Ti2GaSi [Amm2, #38]; DFT (r2SCAN); R at λ = 450 nm: 48 %; R at λ = 550 nm: 50 %; R at λ = 633 nm: 53 %; R at λ = 650 nm: 52 %
V5W5Mo2 [C2/m]; DFT (r2SCAN); R at λ = 450 nm: 57 %; R at λ = 550 nm: 56 %; R at λ = 633 nm: 58 %; R at λ = 650 nm: 59 %
Sr3Zn3Al2 [Cmcm, #63]; DFT (r2SCAN); R at λ = 450 nm: 54 %; R at λ = 550 nm: 57 %; R at λ = 633 nm: 60 %; R at λ = 650 nm: 60 %
Mg6AuSn2 [Immm, #71]; DFT (r2SCAN); R at λ = 450 nm: 54 %; R at λ = 550 nm: 43 %; R at λ = 633 nm: 31 %; R at λ = 650 nm: 32 %
Y2Cu7Al [P-4m2, #115]; DFT (r2SCAN); R at λ = 450 nm: 49 %; R at λ = 550 nm: 63 %; R at λ = 633 nm: 74 %; R at λ = 650 nm: 75 %
hexagonal Laves phase MgCo2; DFT (r2SCAN); R at λ = 450 nm: 64 %; R at λ = 550 nm: 61 %; R at λ = 633 nm: 63 %; R at λ = 650 nm: 64 %
AgGa4Sn [C2/m]; DFT (r2SCAN); R at λ = 450 nm: 80 %; R at λ = 550 nm: 79 %; R at λ = 633 nm: 80 %; R at λ = 650 nm: 80 %
Sc2RhSi [Amm2, #38]; DFT (r2SCAN); R at λ = 450 nm: 45 %; R at λ = 550 nm: 53 %; R at λ = 633 nm: 56 %; R at λ = 650 nm: 57 %
Y4GeSiS2 [I-4m2, #119]; DFT (r2SCAN); R at λ = 450 nm: 35 %; R at λ = 550 nm: 35 %; R at λ = 633 nm: 37 %; R at λ = 650 nm: 38 %
Ag12Au3Ga [P4/mmm, #123]; DFT (r2SCAN); R at λ = 450 nm: 81 %; R at λ = 550 nm: 89 %; R at λ = 633 nm: 89 %; R at λ = 650 nm: 89 %
Nd2MoC2 [P4_2/mnm, #136]; DFT (r2SCAN); R at λ = 450 nm: 42 %; R at λ = 550 nm: 43 %; R at λ = 633 nm: 47 %; R at λ = 650 nm: 48 %
Ca2Ir3AgSn4 [P-4m2, #115]; DFT (r2SCAN); R at λ = 450 nm: 43 %; R at λ = 550 nm: 53 %; R at λ = 633 nm: 61 %; R at λ = 650 nm: 64 %
CaAuSi [C2/m]; DFT (r2SCAN); R at λ = 450 nm: 49 %; R at λ = 550 nm: 48 %; R at λ = 633 nm: 49 %; R at λ = 650 nm: 50 %
Ca2AuGe2Si [Fmmm, #69]; DFT (r2SCAN); R at λ = 450 nm: 48 %; R at λ = 550 nm: 45 %; R at λ = 633 nm: 40 %; R at λ = 650 nm: 39 %
La2Ir3ZnP4 [P-4m2, #115]; DFT (r2SCAN); R at λ = 450 nm: 38 %; R at λ = 550 nm: 40 %; R at λ = 633 nm: 39 %; R at λ = 650 nm: 40 %
Sc3RuGa2AlGe2 [Amm2, #38]; DFT (r2SCAN); R at λ = 450 nm: 53 %; R at λ = 550 nm: 46 %; R at λ = 633 nm: 49 %; R at λ = 650 nm: 49 %